Simulation summary

DFT-r2SCAN run on glassy W₆₁N₃₉ (remark: a learned potential made the glass) finished: density = 15.194 g/cm³, mean coordination = 8.773, mean bond length = 2.581 Å, formation energy = -0.003 eV/atom
DFT-r2SCAN run on Nb3P (I-4) finished: density = 7.80 g/cm³, energy above competing phases = 28 meV/atom, cohesive energy = 6.37 eV/atom, states at Fermi level = 0.65 per eV per atom [experimental value: Nb3P (P42/n): density = 7.875 g/cm³ (X-ray)]
r²SCAN+U run on Mn3PdF8 (Cmmm) finished: density = 4.38 g/cm³, energy above competing phases = 19 meV/atom
r²SCAN+rVV10 run on TiTaSe (titanium tantalum selenide) (P4/nmm, #129), no spin finished: density = 9.14 g/cm³, cohesive energy = 5.85 eV/atom, states at Fermi level = 0.779 per eV per atom
r²SCAN+rVV10 run on intermetallic Nb₃InBi (I4/mmm, #139) finished: density = 9.16 g/cm³, energy above competing phases = 51 meV/atom, cohesive energy = 5.15 eV/atom, states at Fermi level = 0.54 per eV per atom
DFT-r2SCAN run on intermetallic La₂Zn₃Ga₅ (P4̄m2, #115) finished: density = 6.97 g/cm³, energy above competing phases = -8 meV/atom, cohesive energy = 3.24 eV/atom, states at Fermi level = 0.22 per eV per atom
DFT-r2SCAN run on intermetallic SrPtIn₄ (Cmcm, #63) finished: density = 8.34 g/cm³, energy above competing phases = -1 meV/atom, cohesive energy = 3.46 eV/atom, states at Fermi level = 0.32 per eV per atom
DFT-r2SCAN run on La₂NbO₅ (lanthanum niobium oxide) (C2/m, #12) finished: density = 6.01 g/cm³, energy above competing phases = 44 meV/atom, states at Fermi level = 0.12 per eV per atom
r²SCAN+rVV10 run on amorphous Si81Ba19 oxide (remark: a learned potential made the glass) finished: density = 2.976 g/cm³, Young's modulus = 60.081 GPa, mean coordination of the cations = 4.619, mean bond length = 1.986 Å, formation energy = -3.051 eV/atom
DFT-r2SCAN run on intermetallic NbW₉ (P4/mmm, #123) finished: density = 18.03 g/cm³, energy above competing phases = 11 meV/atom, cohesive energy = 7.83 eV/atom, states at Fermi level = 0.40 per eV per atom
rev-vdW-DF2 run on CaSn₄Te₅ (calcium tin telluride) (I4/mmm, #139) finished: density = 5.91 g/cm³, energy above competing phases = 10 meV/atom
DFT-r2SCAN run on MgZn₂SSe₂ (Cmc2₁, #36) finished: density = 4.194 g/cm³, mean distance to the nearest neighbour = 2.399 Å, lattice constant a = 11.98 Å, lattice constant b = 6.946 Å, lattice constant c = 6.567 Å, mean distance from the Zn site to its 4 nearest neighbours = 2.428 Å
DFT-r2SCAN run on CuZn₂AlSe₄ (copper zinc aluminum selenide) (I4̄2m, #121) finished: density = 5.03 g/cm³, energy above competing phases = 0 meV/atom, cohesive energy = 3.37 eV/atom
r²SCAN+rVV10 run on ordered Hg₀.₇₅Cd₀.₂₅Te (P4̄3m, #215) finished: density = 7.32 g/cm³, energy above competing phases = 4 meV/atom, cohesive energy = 1.94 eV/atom
DFT-r2SCAN run on BaZrNbSe₅ (barium zirconium niobium selenide) (P1̄, #2) finished: density = 5.08 g/cm³, energy above competing phases = 31 meV/atom, cohesive energy = 4.91 eV/atom
DFT-r2SCAN run on CaO₂ (calcium oxide) (Cmcm, #63) finished: density = 2.85 g/cm³ [experimental value: CaO2 (I4/mmm): density = 3.23 g/cm³]
r²SCAN+rVV10 run on glassy (SiO₂)₀.₇₄(La₂O₃)₀.₁₀₅(TiO₂)₀.₁₅₅ (remark: a learned potential made the glass) finished: density = 3.28 g/cm³
r²SCAN+U run on FeO (Immm) finished: density = 5.84 g/cm³ [experimental value: FeO (wüstite, Fm-3m): density = 5.9 g/cm³]
r²SCAN+rVV10 run on glassy (ZrO₂)₀.₅₆₁(Sc₂O₃)₀.₁₃₄(HfO₂)₀.₂₂(Al₂O₃)₀.₀₈₅ (remark: a learned potential made the glass) finished: density = 5.658 g/cm³, Young's modulus = 146.194 GPa, mean coordination of the cations = 6.082, mean bond length = 2.083 Å, formation energy = -3.648 eV/atom
r²SCAN+rVV10 run on Ag₄SnSe₄ (silver tin selenide) (Cmcm, #63) finished: density = 6.35 g/cm³, energy above competing phases = 57 meV/atom, cohesive energy = 3.17 eV/atom
a learned potential run on glassy (Al₂O₃)₀.₅₆₂(SiO₂)₀.₄₃₈ finished: density = 2.729 g/cm³, number density = 81.046 atoms/nm³, mean coordination of the cations = 4.310
DFT-r2SCAN run on MnIn₂AlO₆ (manganese indium aluminum oxide) (P6̄m2, #187) finished: density = 6.04 g/cm³, energy above competing phases = 27 meV/atom, cohesive energy = 5.11 eV/atom
DFT-PBEsol run on intermetallic Gd₂Ni₂Sn (Immm, #71) finished: density = 9.361 g/cm³, mean distance to the nearest neighbour = 2.655 Å, lattice constant a = 4.243 Å, lattice constant b = 5.574 Å, lattice constant c = 8.258 Å, mean distance from the Gd site to its 15 nearest neighbours = 3.224 Å
DFT-r2SCAN run on ZrNb3Cr2Mn6 (Cm) finished: density = 7.35 g/cm³, energy above competing phases = 12 meV/atom, cohesive energy = 4.33 eV/atom, states at Fermi level = 0.67 per eV per atom
DFT-r2SCAN run on Nb6AgBi (Cmcm) finished: density = 8.95 g/cm³, energy above competing phases = 70 meV/atom, cohesive energy = 5.42 eV/atom, states at Fermi level = 0.73 per eV per atom
r²SCAN+D3(BJ) run on OBr₂ (I4₁/amd, #141) finished: density = 4.081 g/cm³, lattice constant a = 7.884 Å, lattice constant c = 9.207 Å
DFT-r2SCAN run on Li₂SrO (lithium strontium oxide) (P4/nmm, #129) finished: density = 2.58 g/cm³, energy above competing phases = 21 meV/atom, cohesive energy = 3.41 eV/atom, states at Fermi level = 0.24 per eV per atom
r²SCAN+rVV10 run on amorphous Hf38Al34Si28 oxynitride with 12% N (remark: a learned potential made the glass) finished: density = 5.766 g/cm³, Young's modulus = 136.693 GPa, mean coordination of the cations = 4.973, mean bond length = 1.919 Å, formation energy = -3.071 eV/atom
DFT-r2SCAN run on K2CaZnSTe2 (Cm) finished: density = 3.330 g/cm³, mean distance to the nearest neighbour = 2.737 Å, lattice constant a = 14.94 Å, lattice constant b = 4.501 Å, lattice constant c = 8.250 Å, β of the conventional cell = 122.1 °
DFT-r2SCAN run on BeSiS₃ (P4₂/mnm, #136) finished: density = 2.34 g/cm³, cohesive energy = 4.38 eV/atom
r²SCAN+rVV10 run on La4Rh3 (I-43d) finished: density = 8.07 g/cm³, energy above competing phases = -11 meV/atom, cohesive energy = 5.62 eV/atom, states at Fermi level = 0.72 per eV per atom
DFT-r2SCAN run on Hf₃Se₂S (P4/mmm, #123) finished: density = 8.89 g/cm³, energy above competing phases = 494 meV/atom, cohesive energy = 5.47 eV/atom, states at Fermi level = 0.56 per eV per atom